Formula	Symmetry	Method	Energy offset between the first and second valence bands [eV]
FrK2ScP2O8	No. 164	r2SCAN meta-GGA	0.00
TiSc3Ag3Se8	No. 166	r2SCAN meta-GGA	0.00